## Cu5Si (Amm2)
DFT-r2SCAN results
modulus of elasticity in shear: 47.1 GPa
Young modulus: 129 GPa
Poisson's ratio (μ): 0.37
ρ: 8.25 g cm⁻³
bulk modulus (K): 161 GPa
elastic anisotropy index Aᵁ: 1.2
lab value: Cu5Si (γ, β-Mn type, P4132): density 7.94 g/cm³

## Mg4TeSe3 (P-3m1)
r2SCAN+rVV10 results
modulus of elasticity in shear: 37 GPa
Young modulus: 93 GPa

## CrNi12Al3 (P4/mmm)
DFT-r2SCAN results
modulus of elasticity in shear: 103 GPa
Young modulus: 263 GPa
Poisson's ratio (μ): 0.28
ρ: 7.95 g cm⁻³
bulk modulus (K): 201 GPa
elastic anisotropy index Aᵁ: 1.1

## VMnSb2 (P-3m1)
DFT-r2SCAN results
modulus of elasticity in shear: 38 GPa
Young modulus: 97 GPa